{"formula": "Cu2LiF4", "sg": "P21/m, no. 11", "xc": "r2SCAN", "electron effective mass along a direction 2° from [10−1] [m_e]": 3.3}
{"formula": "CdBeSiO4", "sg": "I-4, no. 82", "case": "on the lattice of BeCdGeO4", "xc": "SevenNet-0+D3(BJ) (machine-learned potential)", "bulk modulus [GPa]": 82}
{"formula": "potassium lutetium sulfide", "sg": "R-3m, no. 166", "case": "hole carriers", "xc": "HSE06+SOC", "Seebeck coefficient at 900 K and a carrier concentration of 1e+18 cm⁻³ [uV/K]": 681, "Seebeck coefficient at 900 K and a carrier concentration of 1e+19 cm⁻³ [uV/K]": 483, "Seebeck coefficient at 900 K and a carrier concentration of 1e+20 cm⁻³ [uV/K]": 291, "Seebeck coefficient at 900 K and a carrier concentration of 1e+21 cm⁻³ [uV/K]": 129}
{"formula": "SnRuHf", "sg": "Pnma, no. 62", "xc": "r2SCAN", "imaginary part of the interband dielectric function at 3 eV": 16, "imaginary part of the interband dielectric function at 5 eV": 10}
{"formula": "Y2Rh4ZnGa3", "sg": "P-4m2", "xc": "r2SCAN", "density of states at the Fermi energy [per eV per atom]": 0.44}
{"formula": "BaTiO3/CaZrO3 interface, (001) orientation, at the in-plane lattice constant of SrTiO3", "xc": "a dielectric-dependent hybrid+SOC", "hole barrier from the first layer into the second layer [eV]": 0.828, "computed E_g(first layer) [eV]": 3.203, "computed E_g(second layer) [eV]": 6.229}
{"formula": "MgCoO5P", "sg": "P-1, no. 2", "xc": "r2SCAN+U", "principal component of the electric field gradient at the magnesium site [×10²¹ V/m²]": -1.83, "(V_xx − V_yy)/V_zz at the Mg site": 0.74, "Mg NQCC (absolute value) [MHz]": 8.79, "highest pure quadrupole resonance frequency of magnesium [MHz]": 2.43, "principal component of the electric field gradient at the phosphorus site [×10²¹ V/m²]": -1.13, "(V_xx − V_yy)/V_zz at the P site": 0.73}
{"formula": "monolayer ZrSe3 on Ag(111)", "xc": "r2SCAN+rVV10 with HSE06 band edges", "remark": "the sheet didn't stay whole; this method failed a lab check: a barrier's change between two contacts, against spectra", "electron injection barrier [eV]": 0.32, "hole injection barrier [eV]": 0.904}
{"formula": "MgZrPdCu", "sg": "F-43m", "xc": "r2SCAN", "unscreened Drude ħω_p [eV]": 4.95, "lowest-energy plasmon [eV]": 12.93, "plasmonic FOM (−Re ε/Im ε) at 633 nm": 0.04, "fraction of incident sunlight absorbed by an opaque specimen [%]": 41, "luminous transmittance T_lum for a 10 nm thin film [%]": 37, "mean imaginary part of the interband dielectric function from 800 to 2500 nm": 27}
{"formula": "B2NP", "sg": "Pmc21, no. 26", "case": "+3.6% biaxial strain in the (001) plane", "xc": "r2SCAN", "lowest q = 0 optical phonon frequency ν_opt (minus sign if imaginary) [cm⁻¹]": 256.4, "lattice thermal conductivity at 300 K, averaged over x, y and z [W/m·K]": 32.58, "mean κ_lat of the monoisotopic crystal at T = 300 K [W/m·K]": 33.81}
{"formula": "CrInBr2F", "sg": "P4/mmm, no. 123", "xc": "r2SCAN+U+rVV10", "computed bandgap [eV]": 0.00}
{"formula": "PdPt2Fe8Mn", "sg": "Amm2, no. 38", "case": "+4.5% shear strain between [001] and [010]", "xc": "r2SCAN", "remark": "not the ground state; doubtful: the cells may differ in a second way, such as a distortion that only some of them made, so their differences needn't come from the stated change", "D(E) averaged from about 0.4 eV below to about 0.4 eV above E_F [states/eV per atom]": 0.642}